{"formula": "O1 Sb2 Sr2 Zn2", "sg": "P6₃/mmc", "xc": "HSE06 + SOC", "Seebeck tensor component S_aa at 600 K without doping [μV/K]": 49, "Seebeck tensor component S_aa at 900 K without doping [μV/K]": -36}
{"formula": "CdI2-type PtO₂", "xc": "r2SCAN + SOC", "S (undoped, 900 K) [μV/K]": -446}
{"formula": "Al2 Ga1 Sb3", "sg": "Cc", "xc": "r2SCAN + SOC", "remark": "The undoped crystal's own electrons and holes change the coefficient by 10 μV/K or more up to 10¹⁸ per cm³ at 900 K, and the second set's often at heavier doping and lower temperature too. Those values hang on the gap, and on giving electrons and holes the same relaxation time. r2SCAN usually makes a gap too narrow. HSE06 gives these bands a gap of 1.35 eV", "S (undoped, 600 K) [μV/K]": -172, "S (undoped, 900 K) [μV/K]": -121}
{"formula": "NbO2", "sg": "I41/a", "xc": "r2SCAN + SOC", "remark": "The undoped crystal's own electrons and holes change the coefficient by 10 μV/K or more up to 10¹⁹ per cm³ at 600 K and up to 10²⁰ at 900 K, and the second set's often at heavier doping and lower temperature too. Those values, of which some even have their sign reversed, hang on the gap, and on giving electrons and holes the same relaxation time. r2SCAN usually makes a gap too narrow. HSE06 gives these bands a gap of 1.27 eV", "Seebeck tensor component S_aa at room temperature without doping [μV/K]": -877, "Seebeck tensor component S_aa at 600 K without doping [μV/K]": -502, "Seebeck tensor component S_aa at 900 K without doping [μV/K]": -367, "undoped c-axis Seebeck coefficient at room temperature [μV/K]": 136, "undoped c-axis Seebeck coefficient at 600 K [μV/K]": 7, "undoped c-axis Seebeck coefficient at 900 K [μV/K]": -40}
{"formula": "Ag1 Ba2 Bi1", "sg": "Fm3̄m", "xc": "HSE06 + SOC", "S (undoped, 300 K) [μV/K]": -49, "S (undoped, 600 K) [μV/K]": -37, "S (undoped, 900 K) [μV/K]": -21}
{"formula": "O2 Sb2 Se3 Sr2", "sg": "C2/m", "xc": "HSE06 + SOC", "S (undoped, 600 K) [μV/K]": -56, "S (undoped, 900 K) [μV/K]": 0}
{"formula": "Mg3AsN", "sg": "P4/mbm", "xc": "r2SCAN + SOC", "S (undoped, 900 K) [μV/K]": -492}
{"formula": "Br10 Pd1 Y6", "sg": "P1̄", "xc": "HSE06 + SOC", "intrinsic Seebeck coefficient along the direction of highest electrical conductivity at 600 K [μV/K]": -307, "intrinsic Seebeck coefficient along the direction of highest electrical conductivity at 900 K [μV/K]": -287, "S (undoped, second-best conducting axis, 600 K) [μV/K]": -263, "S (undoped, second-best conducting axis, 900 K) [μV/K]": -263, "zero-doping Seebeck coefficient at 600 K in the third most conductive principal direction [μV/K]": -322, "zero-doping Seebeck coefficient at 900 K in the third most conductive principal direction [μV/K]": -284}
{"formula": "Sr2Zn2As3", "sg": "C2/m", "xc": "HSE06 + SOC", "S (undoped, 600 K) [μV/K]": -67}
{"formula": "Ag3 Nb1 S4", "sg": "P4̄3m", "xc": "r2SCAN + SOC", "S (undoped, 900 K) [μV/K]": 536}
{"formula": "α-As₂Se₃", "xc": "r2SCAN + SOC", "intrinsic Seebeck coefficient along the direction of highest electrical conductivity at 900 K [μV/K]": 438, "S (undoped, second-best conducting axis, 900 K) [μV/K]": -383, "zero-doping Seebeck coefficient at 900 K in the third most conductive principal direction [μV/K]": -470}
{"formula": "Sc2 Sn1 Te4", "sg": "C2/m", "xc": "HSE06 + SOC", "S (undoped, 300 K) [μV/K]": -126, "S (undoped, 600 K) [μV/K]": -82, "S (undoped, 900 K) [μV/K]": -59}
{"formula": "stetindite (CeSiO₄)", "xc": "r2SCAN + SOC", "S (undoped, 900 K) [μV/K]": 1006}
{"formula": "Bi2O2Se", "sg": "C2/c", "xc": "r2SCAN + SOC", "remark": "The undoped crystal's own electrons and holes change the coefficient by 10 μV/K or more up to 10¹⁸ per cm³ at 900 K, and the second set's often at heavier doping and lower temperature too. Those values hang on the gap, and on giving electrons and holes the same relaxation time. r2SCAN usually makes a gap too narrow. HSE06 gives these bands a gap of 1.41 eV", "intrinsic Seebeck coefficient along the direction of highest electrical conductivity at 600 K [μV/K]": -541, "intrinsic Seebeck coefficient along the direction of highest electrical conductivity at 900 K [μV/K]": -376, "S (undoped, second-best conducting axis, 600 K) [μV/K]": -653, "S (undoped, second-best conducting axis, 900 K) [μV/K]": -436, "zero-doping Seebeck coefficient at 600 K in the third most conductive principal direction [μV/K]": -510, "zero-doping Seebeck coefficient at 900 K in the third most conductive principal direction [μV/K]": -403}
{"formula": "2-MnP₄", "sg": "P1̄", "xc": "r2SCAN + SOC", "remark": "The undoped crystal's own electrons and holes change the coefficient by 10 μV/K or more up to 10¹⁸ per cm³ at 600 K and up to 10²⁰ at 900 K, and the second set's often at heavier doping and lower temperature too. Those values, of which some even have their sign reversed, hang on the gap, and on giving electrons and holes the same relaxation time. r2SCAN usually makes a gap too narrow. HSE06 gives these bands a gap of 1.52 eV", "zero-doping Seebeck coefficient at room temperature in the third most conductive principal direction [μV/K]": 394, "zero-doping Seebeck coefficient at 600 K in the third most conductive principal direction [μV/K]": 381, "zero-doping Seebeck coefficient at 900 K in the third most conductive principal direction [μV/K]": 344}
{"formula": "Ba2 S6 Sc1 Ta1", "sg": "P2₁/c", "xc": "HSE06 + SOC", "S (undoped, 900 K) [μV/K]": -589}
{"formula": "2H-CaGe₂", "xc": "r2SCAN + SOC", "remark": "The undoped crystal's own electrons and holes change the coefficient by 10 μV/K or more up to 10²⁰ per cm³ at 300 K, up to 10²⁰ at 600 K and up to 10²⁰ at 900 K, and the second set's often at heavier doping and lower temperature too. Those values, of which some even have their sign reversed, hang on the overlap, and on giving electrons and holes the same relaxation time. r2SCAN can close a real gap. HSE06 gives these bands no gap", "S (undoped, 300 K) [μV/K]": -42, "S (undoped, 600 K) [μV/K]": -67, "S (undoped, 900 K) [μV/K]": -78}
{"formula": "Ag2 Ge1 S2 Se2 Sr1", "sg": "C2", "xc": "r2SCAN + SOC", "remark": "The undoped crystal's own electrons and holes change the coefficient by 10 μV/K or more up to 10¹⁸ per cm³ at 900 K, and the second set's often at heavier doping and lower temperature too. Those values hang on the gap, and on giving electrons and holes the same relaxation time. r2SCAN usually makes a gap too narrow. HSE06 gives these bands a gap of 1.09 eV", "zero-doping Seebeck coefficient at room temperature in the third most conductive principal direction [μV/K]": -381, "zero-doping Seebeck coefficient at 600 K in the third most conductive principal direction [μV/K]": -241, "zero-doping Seebeck coefficient at 900 K in the third most conductive principal direction [μV/K]": -175}
{"formula": "Ag1 P3 S6", "sg": "P2/c", "xc": "r2SCAN + SOC", "S (undoped, second-best conducting axis, 900 K) [μV/K]": -259, "zero-doping Seebeck coefficient at 900 K in the third most conductive principal direction [μV/K]": -403}
{"formula": "As1 O4 Rh1", "sg": "I4₁md", "xc": "HSE06 + SOC", "Seebeck tensor component S_aa at 900 K without doping [μV/K]": -739, "undoped c-axis Seebeck coefficient at 900 K [μV/K]": -593}
{"formula": "orthorhombic Ca₂Ge", "xc": "HSE06 + SOC", "S (undoped, 600 K) [μV/K]": -131, "S (undoped, 900 K) [μV/K]": -135}
{"formula": "Ba1 In4 Ir1", "sg": "Pmma", "xc": "HSE06 + SOC", "Seebeck tensor component S_aa at room temperature without doping [μV/K]": 13, "Seebeck tensor component S_aa at 600 K without doping [μV/K]": 22, "Seebeck tensor component S_aa at 900 K without doping [μV/K]": 24, "undoped b-axis Seebeck coefficient at room temperature [μV/K]": 3, "undoped b-axis Seebeck coefficient at 600 K [μV/K]": 6, "undoped b-axis Seebeck coefficient at 900 K [μV/K]": 9}
{"formula": "Ge1 Li1 Nd1", "sg": "P6̄2m", "xc": "HSE", "undoped c-axis Seebeck coefficient at room temperature [μV/K]": -47, "undoped c-axis Seebeck coefficient at 600 K [μV/K]": -52, "undoped c-axis Seebeck coefficient at 900 K [μV/K]": -45}
{"formula": "AgCuIn2Se4", "sg": "I-4", "xc": "r2SCAN + SOC", "remark": "The undoped crystal's own electrons and holes change the coefficient by 10 μV/K or more up to 10¹⁸ per cm³ at 300 K, up to 10¹⁹ at 600 K and up to 10²⁰ at 900 K, and the second set's often at heavier doping and lower temperature too. Those values, of which some even have their sign reversed, hang on the gap, and on giving electrons and holes the same relaxation time. r2SCAN usually makes a gap too narrow. HSE06 gives these bands a gap of 0.77 eV", "Seebeck tensor component S_aa at room temperature without doping [μV/K]": -170, "Seebeck tensor component S_aa at 600 K without doping [μV/K]": -108, "Seebeck tensor component S_aa at 900 K without doping [μV/K]": -88, "undoped c-axis Seebeck coefficient at room temperature [μV/K]": -161, "undoped c-axis Seebeck coefficient at 600 K [μV/K]": -101, "undoped c-axis Seebeck coefficient at 900 K [μV/K]": -81}